DFT results

A neutral vacancy on the Si sublattice in Sr3SiO5 (P4/ncc, no. 130) (under silicon-rich conditions) was studied in r2SCAN meta-GGA, where its net magnetic moment change Δμ equals 0.0 μB.
Within r2SCAN+U, a neutral Ti vacancy in CrVO4-type TiPO4 (Cmcm) (Ti-rich) is found to have a net magnetic moment change Δμ of 2 μB.
Within r2SCAN meta-GGA, a neutral vacancy on the Sn sublattice in ilmenite-type ZnSnO3 (under tin-rich conditions) is found to have a net magnetic moment change Δμ of 0.0 μB.
A neutral vacancy on the Sn sublattice in ZnIn2SnAs4 (I-42m, no. 121) (under tin-rich conditions) was studied in r2SCAN+rVV10 (remark: ends as As on Sn's site beside a vacancy of As), where its net magnetic moment change Δμ equals 0.0 μB.
Within r2SCAN+rVV10, a neutral vacancy on the Ge sublattice in ordered Mg0.5Cd0.5GeAs2 (I-4, no. 82) (2b lattice site, (x, y, z) = (0, 0, 0.5), Ge-rich chemical potential limit) (remark: ends as As on Ge's site beside a vacancy of As) is found to have a net magnetic moment change Δμ of 0.0 μB.
Within r2SCAN meta-GGA, a neutral vacancy on the Ca sublattice in CaY2S4 (Pnma, no. 62) (under calcium-rich conditions) is found to have a net magnetic moment change Δμ of 0.0 μB.
A neutral Ti vacancy in Mg2TiO4 (P4122) (Ti-rich) was studied in r2SCAN meta-GGA, where its net magnetic moment change Δμ equals 0.0 μB.
Within r2SCAN+U, a neutral vacancy on the O sublattice in double perovskite Ba2MnWO6 (under oxygen-rich conditions) is found to have a net magnetic moment change Δμ of 2 μB.